Calculated properties

PET-OMat-S (machine-learned potential) run on RuCoNiCu2Al5 [Amm2] finished: volume of the conventional unit cell = 254.4 Å³, number of atoms in the cell = 20, volume per atom = 12.72 Å³
r2SCAN+D4+SOC run on C2H12In2N2 [P21/c] finished: volume of the conventional unit cell = 389.3 Å³, number of formula units Z = 2
PBEsol run on tetragonal CoPt₈ [I4/mmm] finished: volume of the conventional unit cell (18 atoms) = 263.3 Å³
PET-OMat-S+D3(BJ) (machine-learned potential) run on tetragonal CaCu₂GeS₄ [I-42m] finished: volume of the conventional unit cell (Z = 2) = 314.7 Å³, volume per atom = 19.67 Å³
r2SCAN+rVV10 run on orthorhombic Sr₂ScGeSe₅ [Cmc2₁] finished: volume of the conventional unit cell = 939.6 Å³, number of atoms in the cell = 36
SCAN+rVV10 run on orthorhombic AuZn₃ [Pmm2] finished: volume of the conventional unit cell (4 atoms) = 57.71 Å³
rev-vdW-DF2 run on rhombohedral PtNi₂Te₃Se₃ [R3] finished: volume of the conventional unit cell (hexagonal axes, 27 atoms) = 567.1 Å³
HSE06 run on trigonal LiCaYF₆ [P3] finished: volume of the conventional unit cell (Z = 1) = 104.0 Å³, volume per atom = 11.55 Å³
SevenNet-0 (machine-learned potential) run on In4SbAs2P [P-42m] finished: volume of the conventional unit cell (8 atoms) = 243.4 Å³
GFN1-xTB (tight binding) run on hexagonal titanium(II) selenide [P-6m2] finished: volume of the conventional unit cell = 36.53 Å³, number of atoms in the cell = 2, volume per atom = 18.27 Å³
PET-OMat-S (machine-learned potential) run on tetragonal HfZrLiZn [P4mm] finished: volume of the conventional unit cell (Z = 1) = 73.34 Å³
PBEsol run on orthorhombic Fe₂CoAg [Pmmm] finished: volume of the conventional unit cell = 50.19 Å³, number of formula units Z = 1
PBEsol run on La2AgAu [Pmn21] finished: volume of the conventional unit cell = 214.0 Å³, number of atoms in the cell = 8
GFN1-xTB (tight binding) run on InAl3As4 [Amm2] finished: volume of the conventional unit cell = 352.8 Å³, number of formula units Z = 2, volume per atom = 22.05 Å³
vdW-DF2 run on cubic ZrPtCoAl [F-43m] (remark: not the ground state) finished: volume of the conventional unit cell (16 atoms) = 268.9 Å³, volume per atom = 16.81 Å³
SevenNet-l3i5 (machine-learned potential) run on Pb4SnSe2Te3 [C2/m] finished: volume of the conventional unit cell = 652.9 Å³, number of atoms in the cell = 20